- CsSmMnSe<sub>3</sub> (Cmcm, #63): r²SCAN+rVV10 and HSE06 electronic permittivity 4.95, ionic permittivity 5.11, refractive index 2.22, birefringence 0.328, reflectance below the gap 0.144, electronic polarisability 25.3 Å³ per formula unit
- VWCrMn (F-43m): r2SCAN log moment slope with log volume 7.90, hydrostatic bulk modulus 192 GPa